DFT results

PBEsol on HSE06 bands predicts that electrons in delafossite CuScO2 (R-3m) (remark: The mobility isn't shown to be converged with the carriers' mesh of wavevectors; The power factor isn't converged with the carriers' mesh of wavevectors) has a transport effective mass along the a axis at 300 K of 0.66 m_0 and a conductivity effective mass along the c axis at 300 K of 0.82 m_0.